Sr6CaSn3N2 (Cmmm) by r²SCAN → solar energy absorption of an opaque layer 62 %, luminous transmittance of a 10 nm thick film 38 %, bandwidth of hyperbolic dispersion 0.05 eV, absorptive part ε2 of the interband dielectric function averaged from 800 to 2500 nm 7.9